First-principles data

strontianite (SrCO3) (space group Pnma), Sr vacancy | HSE06 (remark: further charges may be stable) | transition level above valence band (0/-1): 1.16 eV | transition level below conduction band (0/-1): 5.28 eV | transition level above valence band (-1/-2): 1.23 eV | transition level below conduction band (-1/-2): 5.21 eV
CaIn2P2 (space group P63/mmc), interstitial H | r2SCAN with HSE06 band edges (remark: further charges may be stable) | transition level above valence band (+1/-1): 0.46 eV | transition level below conduction band (+1/-1): 0.66 eV
K4Er3ScO8 (space group R-3m), O vacancy, site 18h at 0.16 0.84 0.56 | r2SCAN with HSE06 band edges (remark: further charges may be stable; 4f levels left out) | transition level above valence band (+2/+1): 2.70 eV | transition level below conduction band (+2/+1): 2.80 eV | transition level above valence band (+1/0): 4.21 eV | transition level below conduction band (+1/0): 1.29 eV
C14H11LiO4 (space group P-1), Cl on O's site, site 2i at 0.34 0.28 0.1 | DD-RSH-CAM | transition level above valence band (+1/0): 3.61 eV | transition level below conduction band (+1/0): 2.53 eV | transition level above valence band (0/-1): 5.70 eV | transition level below conduction band (0/-1): 0.44 eV
ordered Sr0.5Ca0.5Se (space group P4/nmm), substitutional N on the Se site, site 2c at 0.25 0.25 0.87 | HSE06 | transition level above valence band (+2/0): 0.48 eV | transition level below conduction band (+2/0): 2.51 eV | transition level above valence band (0/-1): 1.37 eV | transition level below conduction band (0/-1): 1.62 eV
diamond cubic Si (space group Fd-3m), complex formed by Se at a substitutional site and B at a substitutional site | r²SCAN (remark: at or just beyond a band edge in HSE06) | transition level above valence band (0/-1): 0.85 eV
SrBi2O6 (space group P-31m), antisite Bi on the Sr sublattice | HSE06 (remark: further charges may be stable) | transition level above valence band (+1/0): 2.72 eV | transition level below conduction band (+1/0): 0.05 eV
Ag2CdSiTe4 (space group I-42m), Ag monovacancy | DD-RSH-CAM | transition level above valence band (0/-1): 0.04 eV | transition level below conduction band (0/-1): 1.28 eV
BaTi2O5 (space group Pnma), substitutional Cl on the O site, site 4c at 0.1 0.25 0.92 | HSE06 (remark: further charges may be stable) | transition level above valence band (+1/0): 3.94 eV | transition level below conduction band (+1/0): 0.60 eV
Mg3WO6 (space group R-3), substitutional Cl on the O site, site 18f at 0.02 0.2 0.4 | r2SCAN with HSE06 band edges (remark: further charges may be stable) | transition level above valence band (+1/0): 3.64 eV | transition level below conduction band (+1/0): 1.17 eV
wurtzite GaN (space group P6_3mc), complex formed by substitutional Li on the Ga site and substitutional C on the Ga site | HSE06 (remark: the host may rearrange around C_Ga–Li_Ga(+2)) | transition level above valence band (+2/+1): 0.24 eV | transition level below conduction band (+2/+1): 2.96 eV
CdGeAsP (space group Cc), interstitial H | r2SCAN with HSE06 band edges (remark: further charges may be stable) | transition level above valence band (+1/-1): 0.95 eV | transition level below conduction band (+1/-1): 0.07 eV